## Zr5Zn2Al in No. 139
PBEsol results
cell volume (Z = 2): 305.3 Å³

## Zr2Co2Ni in Immm
r²SCAN results
cell volume: 151.0 Å³
number of formula units Z: 2